Simulation summary

crystal & space group & functional & remark & formation enthalpy [eV per atom] \\
\hline
Rb4CeAc3S8 & R-3m, #166 & r2SCAN+rVV10 & - & -2.17 \\
Eu3YV4O16 & C222, #21 & r2SCAN meta-GGA & - & -3.06 \\
MgPbBi2 & P4/mmm, #123 & HSE06 hybrid DFT & doubtful: it includes the strain energy of another functional's geometry & -0.02 \\
ScMgAu4Al2 & R-3m, #166 & r2SCAN meta-GGA & - & -0.60 \\